DFT results

YScPdCu [Amm2] was studied in PBEsol, where its cell volume (Z = 2) equals 155.7 Å³.
Within PET-OMat-S (machine-learned potential), MnFe3 [Pmma] is found to have a cell volume V (8 atoms) of 89.86 Å³.
tetragonal Al2ZnGeN4 [I-42m] was studied in r2SCAN, where its cell volume (16 atoms) equals 173.6 Å³.
monoclinic HfAl2CaO6 [P21/m] was studied in r2SCAN, where its volume of the conventional unit cell equals 195.8 Å³ and its number of atoms in the cell equals 20.
trigonal CuTe2 [P-3m1] was studied in r2SCAN+D4, where its volume of the unit cell (Z = 1) equals 69.81 Å³ and its volume per atom equals 23.27 Å³.
diamond cubic Si [Fd-3m] was studied in WC, where its cell volume V equals 161.0 Å³, its number of atoms in the cell equals 8 and its volume per atom equals 20.12 Å³.
monoclinic V2NpNa3S6 [C2/m] was studied in r2SCAN, where its unit cell volume (24 atoms) equals 475.0 Å³.
rock-salt SiC [Fm-3m] was studied in RPBE, where its cell volume equals 68.19 Å³, its number of formula units Z equals 4 and its volume per atom equals 8.524 Å³.